[DFT (PBEsol)] Ag2ScMg (P4/mmm): cell volume V = 74.51 Å³, number of formula units Z = 1
[PET-OMAD-S (machine-learned potential)] Nb5Ta3N8 (Imm2): unit cell volume (32 atoms) = 334.2 Å³, volume per atom = 10.44 Å³
[r2SCAN meta-GGA] GeSiO4 (Cmmm): unit cell volume = 102.3 Å³, number of atoms in the cell = 12, volume per atom = 8.528 Å³
[PBE+D3(BJ)] ReMoW2S8 (Pmm2): unit cell volume (12 atoms) = 207.0 Å³
[r²SCAN+rVV10] TiHg6As4Cl7 (Pa-3): unit cell volume (Z = 4) = 1773 Å³, volume per atom = 24.63 Å³
[r2SCAN meta-GGA] Ni2Sr2GeP (P2_1): unit cell volume = 246.6 Å³, number of formula units Z = 2
[r²SCAN+rVV10] SiAs4Se8 (F-43m): volume of the conventional unit cell (Z = 4) = 1298 Å³
[r2SCAN meta-GGA] Ca3La3Sb4 (Amm2): unit cell volume = 647.8 Å³, number of formula units Z = 2